Simulation summary

Calculations on Bi₃Pr₄ in I-43d with r2SCAN+rVV10 (remark: without LO-TO splitting) yield a top zone-centre optical mode of 125 cm⁻¹.

With MS-B86bl, we obtain for Ru₅MoSi₄ in P4/mmm a calculated VBM–CBM gap of 0.0 eV.

With r2SCAN with spin–orbit coupling, we obtain for p-type carriers in MoBa₃O₆ in P2₁/c (remark: The holes are so heavy that they may hop rather than move in bands, which the calculation assumes) a maximum power factor divided by relaxation time at room temperature of 12 ×10¹⁰ W/(m K² s) and a maximum power factor divided by relaxation time at 900 K of 14 ×10¹⁰ W/(m K² s).

Calculations on electrons in Zr2TiNi3PdAs4 in Pm with r2SCAN with spin–orbit coupling (remark: The undoped crystal's own electrons and holes change the coefficient by 10 μV/K or more up to 10²¹ per cm³ at 300 K, up to 10²¹ at 600 K and up to 10²¹ at 900 K, and the second set's often at heavier doping and lower temperature too. Those values hang on the overlap, and on giving electrons and holes the same relaxation time. r2SCAN can close a real gap. HSE06 gives these bands no gap) yield a S (900 K, doping 1e+18 cm⁻³) of -13 μV/K, a S (900 K, doping 1e+19 cm⁻³) of -14 μV/K, a S (900 K, doping 1e+20 cm⁻³) of -17 μV/K and a S (900 K, doping 1e+21 cm⁻³) of -46 μV/K.

With WC, we obtain for Ca2ScTaO6 in P4/mmm a mean atomic volume of 13 A^3/atom.

With PBEsol, we obtain for Sn₂In₂Cu₅ in P-3m1 (under 0.5 GPa pressure) a ρ_calc of 7.863 g cm⁻³, an avg. NN distance rNN of 2.486 angstrom and an average of the 6 shortest interatomic distances from the Cu site of 2.584 angstrom.

Calculations on Ag₂BaSi₂ in I4/mmm (+2% (110) biaxial strain, out-of-plane dimension fixed) with LDA (VWN) yield a DOS within ~0.2 eV of EF of 0.372 states/eV per atom.

Calculations on Ba3Mn2O8 in R-3m with HSE06 yield an electronic dielectric constant of 3.77, a refractive index of 1.94, a double refraction of 0.009, a normal-incidence reflectance below the band gap of 0.102 and an electronic dipole polarizability of 23.2 Å³ per formula unit.

With PBE, we obtain for L12 Fe3Pt in Pm-3m a Fe spin moment of 2.75 Bohr magnetons. When Fe3Pt (Pm-3m) is measured, the ordered moment is 2.7 μB (ordered fcc, for Fe).

With PET-OMat-S (machine-learned potential), we obtain for Pd15AgSn4 in P4/mmm a C44 of 64.66 GPa, a Poisson's ratio (Voigt–Reuss–Hill average) of 0.354, a polycrystalline longitudinal elastic wave velocity vl of 4.295 km s⁻¹, a polycrystalline shear wave velocity of 2.040 km s⁻¹ and a θD^el of 269.1 K.

Calculations on YSc2 in Cm with r2SCAN yield a ρλ figure of merit along the worst transport axis of 27.3 ×10⁻¹⁶ Ω m² and a spin polarization of the current of 17 %.

Calculations on Ca incorporated on the Sn sublattice (Ca(Sn)) in rutile SnO₂ with HSE06 (remark: the host may rearrange around Ca_Sn(+2)) yield a μ_spin(q = +2) of 2 Bohr magnetons.

With r2SCAN+rVV10, we obtain for C₇H₇Cl₂NO₂S in P-1 a ratio of bulk modulus to shear modulus of 2.31, a vl of 3.35 km s⁻¹, a transverse sound velocity of 1.76 km s⁻¹, a Debye velocity of 1.97 km s⁻¹, a θ_Debye of 261 K and a minimum lattice thermal conductivity of 0.76 W m-1 K-1.

With r2SCAN+rVV10, we obtain for C₆H₇Br₂N in P2₁/c an energy above the convex hull of 179 meV atom⁻¹, an atomization energy per atom of 4.52 eV atom⁻¹ and a ρ_calc of 2.20 g cm⁻³.

Calculations on AlIn₂Ti₃ in P4/mmm with PBEsol yield a lowest zone-center optical phonon frequency (negative if imaginary) of 81.32 cm⁻¹, a phonon-limited basal-plane resistivity at room temperature of 17.88 μΩ cm, a phonon-limited electrical resistivity ρc at room temperature of 76.35 μΩ cm, a λep of 0.449 and an electron mean free path at room temperature of 5.251 nm.

With HSE06 with spin–orbit coupling, we obtain for electrons in BaPtS2 in Cmcm a maximum power factor divided by relaxation time at room temperature of 22 ×10¹⁰ W/(m K² s), a maximum power factor divided by relaxation time at 600 K of 49 ×10¹⁰ W/(m K² s) and a maximum power factor divided by relaxation time at 900 K of 70 ×10¹⁰ W/(m K² s).

With r2SCAN, we obtain for Y₂O₂Se in P-3m1 a minimum Y–O interatomic distance of 2.27 angstrom and a minimum Y–Se interatomic distance of 2.97 angstrom.

With TM, we obtain for a 2D sheet of Sb₂SSeTe in C2/m (2-layer stack) a calculated direct gap Eg,dir of 0.305 eV.

Calculations on UPS in P4/nmm with r2SCAN yield a 6d orbital population per U atom (occupied states) of 2.4, a 5f orbital population per U atom (occupied states) of 3.0, a band center ε_5f − EF of occupied U states of -0.67 eV, a 3p orbital population per P atom (occupied states) of 3.3, a band center ε_3p − EF of occupied P states of -3.33 eV and a 3p orbital population per S atom (occupied states) of 4.4.

Calculations on CrZn₂N₃ in Cmc2₁ with r2SCAN yield a magnetic moment per atom of 0.2 μB per atom.

Calculations on BaCuTe2O7 in Ama2 with r2SCAN yield a ⟨μ_spin(Cu)⟩ including induced moments of 1 Bohr magnetons.

With r2SCAN, we obtain for CuPt₂Ir in Cmmm a mean Ir Bader volume of 15.0 Å3, a mean Pt Bader volume of 15.8 Å3 and a mean Cu Bader volume of 10.1 Å3.

Calculations on an Ag vacancy (V(Ag)) in ScAgCaS₃ in P2₁/m with DD-RSH-CAM (remark: further charges may be stable) yield an acceptor ionization energy (0/-) of 0.14 eV and a (0/-) acceptor level below the conduction band of 1.85 eV.

Calculations on Ni₉ZnO₁₀ in P-1 (evaluated at temperature T = 600 K) with r2SCAN+U yield a 50% quantile of the κL-weighted phonon frequency distribution of 84 cm⁻¹ and a 90% quantile of the κL-weighted phonon frequency distribution of 252 cm⁻¹.

Calculations on Pt₂NiSi₄ in R-3m with r2SCAN yield an elastic tensor component C11 of 229 GPa, an elastic tensor component C12 of 169 GPa, an elastic tensor component C13 of 105 GPa, an elastic tensor component C33 of 372 GPa, an elastic tensor component C44 of 54.2 GPa and an elastic tensor component C14 of 15.8 GPa.

Calculations on C₂₀H₂₀AgF₆N₄Sb in I-4 with HSE06 yield a calculated Eg^dir of 4.07 eV, a calculated Eg^SOC of 4.03 eV and a calculated smallest direct gap including spin–orbit coupling (SOC) of 4.03 eV.

Calculations on MnSe in P4/nmm with r2SCAN yield an asymptotic Curie temperature of -2130 K and a minimum magnon velocity v_min of 6.5 km s⁻¹. Measurements on MnSe (α, Fm-3m) find a Curie-Weiss temperature of -361 K (magnetic susceptibility).

With r2SCAN, we obtain for Sn₄Au₄MnLi₃ in P-43m a site magnetic moment (max.) of 4.24 Bohr magnetons, a net magnetization of 0.18 T, a modulus of the electron spin polarization P(EF) of 2 % and a lowest energy among non-FM spin configurations, referenced to FM of 11 meV per magnetic atom.

With r2SCAN+rVV10, we obtain for BiSrNaSe₃ in P2₁/m a Na-site Vzz of 0.161 ×10²¹ V/m², an asymmetry parameter of the electric field gradient at Na of 0.43, a Na NQCC (absolute value) of 0.404 MHz, a highest ν_NQR(Na) of 0.208 MHz, a Sr-site Vzz of -1.12 ×10²¹ V/m² and an asymmetry parameter of the electric field gradient at Sr of 0.08.

Calculations on Cu2AlSe2S in Cc with r2SCAN yield a Cu 3d PDOS at EF (states/eV/Cu atom) of 0.65, an Al 3p PDOS at EF (states/eV/Al atom) of 0.050, a Se 4p PDOS at EF (states/eV/Se atom) of 0.80 and a S 3p PDOS at EF (states/eV/S atom) of 0.20.

Calculations on Li₂GeBr₄ in I4/mmm with LDA yield a mh* (harmonic average over directions) of 0.155 m0.

With r2SCAN with HSE06 band edges, we obtain for Mg on Ge's site in zinc-blende GeSi in F-43m (in the growth that favours it most) an E_form at the VBM (q = +1) of 3.27 eV, an E_form at the VBM (q = 0) of 3.06 eV, an E_form at the VBM (q = -1) of 3.44 eV and an E_form at the VBM (q = -2) of 4.26 eV.